Simulation summary

vdW-DF2 gives AgCaCu₂Ni₂ in Imm2, no. 44 a unit cell volume of 191.6 Å³ and a number of atoms in the cell of 12.
HSEsol predicts that TiVGe in I4/mmm has a unit cell volume of 173.0 Å³, a number of formula units Z of 4 and a volume per atom of 14.42 Å³.